According to r2SCAN+rVV10, C13H9ClFNO (Cc) has an energy above hull of 274 meV/atom, a cohesive energy of 5.22 eV/atom and a density of 1.52 g/cm³.